Computed values

Task: estimate the DFT-r2SCAN result for Fe3B in No. 86.
Answer: density ρ 7.50 g/cm^3, energy relative to the most stable decomposition products 18 meV atom⁻¹, cohesive energy (E_coh) 5.21 eV per atom and DOS at the Fermi level 0.41 per eV per atom
Measurements on Fe3B (phase not stated) find a density of 7.383 g/cm³ (X-ray).